Calculated properties

1. Fe2NiZnN (P4/mmm): PBEsol+SOC (remark: another spin order may be lower) net moment 3.73 μB/formula unit